First-principles data

| Compound | Space group | Theory | Result |
|---|---|---|---|
| antiperovskite Ni3ZnC | - | r2SCAN | bulk modulus B 214 GPa |
| C8H12CdN10O2 | Cc | r²SCAN+rVV10 | average net Bader charge per Cd atom 1.36 e; average net Bader charge per C atom 0.77 e; average net Bader charge per O atom -1.25 e; average net Bader charge per N atom -0.64 e; average net Bader charge per H atom 0.12 e |
| orthorhombic ZrAlSi | #63 | r2SCAN | formation energy from the elements -0.57 eV per atom |
| cubic HfZrMnFe | #216 | r2SCAN | atomic volume 17.5 Å^3/atom |